Calculated properties

SevenNet-l3i5+D3(BJ) (machine-learned potential) gives SnHgSe2 (space group R3m) a unit cell volume (hexagonal axes, 12 atoms) of 360.8 Å³.

MACE-MPA-0 (machine-learned potential) gives Zr5TiO6 (space group P-6) a volume of the unit cell (12 atoms) of 151.4 Å³ and a volume per atom of 12.62 Å³.

PBEsol predicts that MgIn2Se2S2 (space group C2) has a unit cell volume of 366.7 Å³, a number of formula units Z of 2 and a volume per atom of 26.20 Å³.

r2SCAN predicts that Ti2IrCu (space group P21/m) has a unit cell volume (8 atoms) of 118.8 Å³.

PBE predicts that K2O6BrCl (space group Cm) has a cell volume V (20 atoms) of 345.2 Å³ and a volume per atom of 17.26 Å³.

r2SCAN predicts that Ba2CuSe3 (space group P4/nmm) has a volume of the unit cell of 2110 Å³ and a number of atoms in the cell of 72.

PET-MAD-S 1.6 (machine-learned potential) predicts that GaInN2 (space group P4/mmm) has a volume of the unit cell of 44.36 Å³ and a number of formula units Z of 1.

r2SCAN+D3(BJ) predicts that HfTa3C4 (space group Cmmm) has a cell volume (16 atoms) of 180.7 Å³.

r2SCAN gives PrPtH5 (space group Pmc21) a unit cell volume (14 atoms) of 141.8 Å³ and a volume per atom of 10.13 Å³.

PBE gives NdMn2Si2 (space group I4/mmm) a volume of the unit cell (10 atoms) of 165.3 Å³.

r2SCAN+rVV10 predicts that K4La3CeTe8 (space group R-3m) has a conventional cell volume (hexagonal axes) of 1835 Å³ and a number of formula units Z of 3.

SevenNet-0 (machine-learned potential) predicts that ZrSnO4 (space group Cmmm) has a unit cell volume (Z = 2) of 155.8 Å³.

r2SCAN predicts that Ge4Mo3N9 (space group R3m) has a unit cell volume (hexagonal axes) of 545.3 Å³ and a number of formula units Z of 3.

PBE predicts that cubic BSb has a volume of the conventional unit cell of 147.2 Å³, a number of atoms in the cell of 8 and a volume per atom of 18.40 Å³.

MACE-MPA-0 (machine-learned potential) gives Y2AuZn (space group Pmma) a unit cell volume of 186.2 Å³ and a number of formula units Z of 2.

HSE06 gives ZnTl2SnP4 (space group I-42m) a unit cell volume (Z = 2) of 399.0 Å³.